Calculated properties

1. orthorhombic vanadium pentoxide in Pmmn: r²SCAN+rVV10 and r²SCAN wavenumber of the most intense infrared band 499 cm⁻¹, I_IR of the strongest band 4125 km/mol, total infrared intensity 12105 km/mol, ω_LO,max 1104 cm⁻¹
2. CdHgS2 in P3m1: r²SCAN+rVV10 mean vibrational wavenumber of the Hg sublattice 56 cm⁻¹, mean vibrational wavenumber of the Cd sublattice 98 cm⁻¹, mean vibrational wavenumber of the S sublattice 245 cm⁻¹